Calculated properties

With r2SCAN meta-GGA, we obtain for CaGeWO6 [P-31c] an absolute value of the nuclear quadrupole coupling constant of oxygen of 2.49 MHz and a highest ν_NQR(O) of 0.698 MHz.